- Sc6RhTe2 (space group P-62m): r2SCAN states at the Fermi level 0.91 per eV per atom
- Pb2B2O5 (space group P1, No. 1), oxygen-site nitrogen (N(O)), Wyckoff site 1a, x = 0.3, y = 0.27, z = 0.84: r2SCAN with HSE06 band edges zero phonon line (electron capture at charge 0) 2.08 eV, relaxation energy (electron capture at charge 0) 1.16 eV, mean phonon energy (electron capture at charge 0) 72 meV, classical barrier to nonradiative capture (electron capture at charge 0) 0.18 eV, emission peak if radiative (electron capture at charge 0) 0.92 eV, emission width at 300 K (electron capture at charge 0) 0.72 eV
- Sm2BaO3 (space group P-3m1, No. 164): PBEsol formation energy -2.84 eV per atom
- Ba2Sc2O5 (space group Pbam), at 2 GPa: HSE06 calculated band gap 4.23 eV
- Be2Si2NAs3 (space group C2, No. 5): r2SCAN (remark: doubtful) hole mass (harmonic mean over directions) 0.665 m_e
- vertical TeO2/phosphorene heterostructure of monolayers: r2SCAN+rVV10 with HSE06 band edges electron barrier from the lower sheet into the upper 0.873 eV
- Cd4CsAs3 (space group P4/mmm, No. 123): r2SCAN and r2SCAN+rVV10 highest polar longitudinal frequency 191 cm-1
- RbMoO3(IO3) (rubidium molybdenyl iodate) (space group Pna21, No. 33), rubidium-site barium (Ba(Rb)): r2SCAN with HSE06 band edges (remark: further charges may be stable) zero phonon line (hole capture at charge 0) 2.89 eV, relaxation energy (hole capture at charge 0) 0.78 eV, mean phonon energy (hole capture at charge 0) 74 meV, lower bound on the Huang Rhys factor (hole capture at charge 0) 10.6, classical barrier to nonradiative capture (hole capture at charge 0) 1.44 eV, emission peak if radiative (hole capture at charge 0) 2.12 eV
- tetrataenite (FeNi), iron-site tin (Sn(Fe)), substituted fraction x = 1/16: SevenNet-l3i5 (machine-learned potential) substitution energy 0.33 eV
- Al3Zr5C (space group P63/mcm, No. 193): r2SCAN states at the Fermi level per eV per atom of its element (Zr 4d) 0.91, states at the Fermi level per eV per atom of its element (Al 3p) 0.34, states at the Fermi level per eV per atom of its element (C 2p) 0.18
- orthorhombic Ba3P4 (110) with a trigonal Ta2C (01-11) overlayer: r2SCAN+rVV10 shortest distance across 2.45 Å, interface dipole 2.68 eV
- CsGeTeS2 (space group P1, No. 1): r2SCAN density 3.656 g/cm³, mean distance to the nearest neighbour 2.521 Å, lattice constant a 7.218 Å, lattice constant b 7.497 Å, lattice constant c 7.606 Å, mean distance from the Ge site to its first shell of neighbours 2.450 Å
- Ti11Ba2O24 (space group P1, No. 1): r2SCAN energy above hull 29 meV/atom, cohesive energy 6.68 eV/atom, density 4.37 g/cm³
- Zr5SrN7 (space group Cmcm, No. 63): r2SCAN (remark: metallic, and in good metals electrons carry most of the heat) bulk over shear modulus 1.71, longitudinal sound speed 7.49 km/s, transverse sound speed 4.29 km/s, mean sound speed 4.77 km/s, Debye temperature 600 K, minimum lattice thermal conductivity 1.6 W/(m K)
- SrCoSe2O8 (space group R-3, No. 148): r2SCAN+U electrons per atom (filled shells, Co 3d) 7.2, band centre from the valence band top (filled shells, Co 3d) -2.18 eV, electrons per atom (filled shells, Se 4p) 1.4, band centre from the valence band top (filled shells, Se 4p) -6.14 eV, electrons per atom (filled shells, O 2p) 4.9, band centre from the valence band top (filled shells, O 2p) -3.05 eV
- RuKRb2OF5 (space group I4mm, No. 107): r2SCAN mean Bader charge (Rb) 0.91 e, mean Bader charge (K) 0.88 e, mean Bader charge (Ru) 1.98 e, mean Bader charge (O) -0.93 e, mean Bader charge (F) -0.75 e
- P-3m1 ZrTe2(0001) on Fm-3m CaF2(111): r2SCAN+rVV10 with HSE06 band edges (remark: this method failed a lab check: a barrier's change between two metals on one substrate) electron barrier 4.82 eV, hole barrier 4.67 eV
- Ga7Pd2Sc3 (space group Cmmm, No. 65): r2SCAN mean Bader charge (Sc) 1.55 e, mean Bader charge (Pd) -1.23 e, mean Bader charge (Ga) -0.31 e
- Pd13V2 (space group P-1, No. 2): r2SCAN elastic constant (C45) 7.4 GPa, elastic constant (C46) 12.9 GPa, elastic constant (C56) -9.4 GPa
- Cu3Pt12Mo (space group P4/mmm, No. 123): r2SCAN electrons per atom (filled shells, Mo 4d) 5.1, band centre from the Fermi level (filled shells, Mo 4d) -3.62 eV, electrons per atom (filled shells, Pt 5d) 8.9, band centre from the Fermi level (filled shells, Pt 5d) -3.62 eV, electrons per atom (filled shells, Cu 3d) 9.7, band centre from the Fermi level (filled shells, Cu 3d) -2.27 eV
- KCeZnTe3 (space group Cmcm): r2SCAN+rVV10 mean electron effective mass 17.00 electron masses
- C15 V2Ta (space group Fd-3m, No. 227): optB88-vdW formation energy -0.10 eV per atom
- ZnVSrF6 (space group P312, No. 149), neutral fluorine vacancy (Vac(F)), 27-atom cell, μi = μi(pure element): HSE06 (remark: doubtful: it includes the strain energy of another functional's geometry) formation energy 6.27 eV
- YNbO4 (yttrium niobate) (space group P2/c, No. 13), n-type conduction: HSE06 + spin-orbit coupling Seebeck coefficient at 600 K (doping 1e+18 per cm³) -735 μV/K, Seebeck coefficient at 600 K (doping 1e+19 per cm³) -537 μV/K, Seebeck coefficient at 600 K (doping 1e+20 per cm³) -340 μV/K, Seebeck coefficient at 600 K (doping 1e+21 per cm³) -155 μV/K